Calculated properties

According to LDA, antiperovskite INa3O ((001) in-plane biaxial strain of +1.2%) has a V/N of 20 Å³/atom.
At the rev-vdW-DF2 level, NPdSr in P42/mmc, no. 131 shows a V/N of 19 Å³/atom.
According to r2SCAN, Co2CsF7 in P4/mbm, no. 127 has a V/N of 15 Å³/atom.
According to r2SCAN+rVV10, Br5CsIn4 in I4, no. 79 has a V/N of 37 Å³/atom.